Crystal, Symmetry, Theory, Cell volume [Å³], Number of atoms in the cell
Ba2ZnF6, I4/mmm, DFT-r2SCAN, 271.0, 18